First-principles data

CuYKBr6 (C2) was studied in r²SCAN+rVV10, where its total magnetic moment per atom equals 0.0 μ_B/atom.
CrMgCa2N4 (I-4) was studied in r²SCAN+rVV10, where its total magnetic moment per atom equals 0.0 μ_B/atom.